DFT results

compound, space group, method, Frohlich parameter (hole), dimensionless Fröhlich coupling strength for conduction electrons
monoclinic Ba4SSeTe2, #10, r²SCAN, 2.4, 1.9
polar orthorhombic zirconium(IV) oxide, -, r²SCAN, 3.3, 4.0
trigonal carborundum, #156, r²SCAN, 0.61, 0.34
tetragonal magnesium cadmium zinc telluride (MgCdZn2Te4), #121, r²SCAN, 0.70, 0.35
triclinic ordered Hf0.75Zr0.25O2, #2, r²SCAN, 3.5, 2.9